Within PBEsol, Cs2PdSb2 (Cmcm, no. 63) is found to have a cell volume (Z = 4) of 758.9 Å³ and a volume per atom of 37.95 Å³. Within rVV10, GeSeSO8 (Cm, no. 8) is found to have a cell volume (Z = 2) of 296.5 Å³ and a volume per atom of 13.48 Å³. CeNiSn (Pnma, no. 62) was studied in PBE, where its cell volume (12 atoms) equals 258.0 Å³ and its volume per atom equals 21.50 Å³. Within r2SCAN, Ba2Ir2Zn (Immm) is found to have a conventional cell volume (10 atoms) of 250.0 Å³ and a volume per atom of 25.00 Å³. gallium telluride (P-3m1, no. 164) was studied in r2SCAN+rVV10, where its cell volume (Z = 2) equals 121.7 Å³. Within PBEsol, osbornite (titanium nitride) is found to have a volume of the conventional unit cell (8 atoms) of 74.64 Å³. Within MACE-MPA-0 (machine-learned potential), BaAl2ZrO6 (P21/m, no. 11) is found to have a cell volume of 294.3 Å³ and a number of formula units Z of 2. Within BEEF-vdW, Ni3AgAu2In6 (R-3) is found to have a unit cell volume (hexagonal axes, 36 atoms) of 763.6 Å³.